Calculated properties

- Zr₃FeRh₂ [P4/mmm, #123]: SevenNet-0 (machine-learned potential) (remark: doubtful: it relaxed to a cell whose proportions differ from the given one's by over 8%) cell volume V 103.2 Å³, number of atoms in the cell 6
- IrF6 [R-3]: HSE06 volume of the conventional unit cell (hexagonal axes, 21 atoms) 409.3 Å³, volume per atom 19.49 Å³
- V3MnFeGe3 [P-31m]: PBE unit cell volume 215.2 Å³, number of formula units Z 2, volume per atom 13.45 Å³
- K2Cu3FeS4 [C222]: r2SCAN unit cell volume 388.0 Å³, number of atoms in the cell 20
- Mg2HfGe3O10 [Cm]: r2SCAN cell volume V (32 atoms) 360.7 Å³, volume per atom 11.27 Å³
- LiAu₂ [I4/mmm, #139]: r2SCAN volume of the conventional unit cell 96.48 Å³, number of atoms in the cell 6
- Y₄RuNi₃ [P4/mmm, #123]: r2SCAN cell volume 153.8 Å³, number of atoms in the cell 8
- SrPdIn₂ [Cmcm, #63]: r2SCAN unit cell volume 395.4 Å³, number of formula units Z 4, volume per atom 24.71 Å³
- CsTl₄I₅ [Immm, #71]: PET-OMat-S (machine-learned potential) conventional cell volume 963.4 Å³, number of formula units Z 2
- La2MnN3 [Immm]: r2SCAN volume of the conventional unit cell 183.0 Å³, number of formula units Z 2, volume per atom 15.25 Å³
- Zn₂SeTe [P3m1, #156]: Stillinger-Weber (force field) volume of the conventional unit cell 102.6 Å³, number of formula units Z 1
- In₄SnO₈ [C2/m, #12]: LDA (remark: doubtful: it relaxed to a cell whose proportions differ from the given one's by over 8%) volume of the unit cell (26 atoms) 348.4 Å³
- Hf₃TiSn₄O₁₂ [Pm, #6]: r2SCAN conventional cell volume (20 atoms) 279.0 Å³
- beryllium perrhenate (BeRe₂O₈) [P3̄m1, #164]: r2SCAN unit cell volume (Z = 1) 154.9 Å³
- Li4In2Al2Se3S5 [P1]: PET-MAD-S 1.6+D3(BJ) (machine-learned potential) unit cell volume 352.9 Å³, number of formula units Z 1
- Ga₃P₂As [P3m1, #156]: PBEsol+D3 conventional cell volume 126.3 Å³, number of formula units Z 1
- sodium aurate (NaAuO₂) [Cmcm, #63]: r2SCAN volume of the unit cell 233.6 Å³, number of formula units Z 4, volume per atom 14.60 Å³
- LaNi₄Ge [Cmmm, #65]: HSE06 unit cell volume 174.4 Å³, number of atoms in the cell 12
- SnSi8C [R3m]: PBEsol volume of the unit cell (hexagonal axes) 575.9 Å³, number of formula units Z 3, volume per atom 19.20 Å³
- VIr [P2₁/m, #11]: PBEsol unit cell volume 53.95 Å³, number of formula units Z 2
- W₂Mn₄Si₅ [Ibam, #72]: r2SCAN cell volume V 552.2 Å³, number of formula units Z 4, volume per atom 12.55 Å³
- Sc2AlN3 [R3]: r2SCAN conventional cell volume (hexagonal axes, Z = 6) 446.4 Å³
- CS₁₄ [R3̄m, #166]: LDA volume of the conventional unit cell (hexagonal axes, Z = 3) 1014 Å³, volume per atom 22.54 Å³
- RbBaPaSe₄ [I4mm, #107]: r2SCAN+rVV10 cell volume (Z = 2) 492.2 Å³, volume per atom 35.16 Å³
- Zn₅SbO₇F [Pmn2₁, #31]: HSE06 cell volume V (Z = 2) 318.4 Å³, volume per atom 11.37 Å³
- LaLuGeN₂O₂ [P3m1, #156]: WC unit cell volume 114.2 Å³, number of formula units Z 1, volume per atom 16.31 Å³
- B11 TiAg [P4/nmm, #129]: PBE+D3 unit cell volume 66.40 Å³, number of atoms in the cell 4, volume per atom 16.60 Å³
- W₂Te₃S [Cm, #8]: rev-vdW-DF2 unit cell volume 581.2 Å³, number of atoms in the cell 24
- La₂FeO₆ [P1̄, #2]: r2SCAN unit cell volume 267.5 Å³, number of atoms in the cell 18
- Fe₃AlSi [Pm3̄m, #221]: PBEsol cell volume V 70.23 Å³, number of atoms in the cell 5, volume per atom 14.05 Å³
- Co₄Ni [Immm, #71]: PBEsol cell volume V (Z = 2) 103.6 Å³
- ditungsten carbide (W₂C) [Pbcn, #60]: PET-OMAD-S (machine-learned potential) volume of the unit cell (Z = 4) 148.0 Å³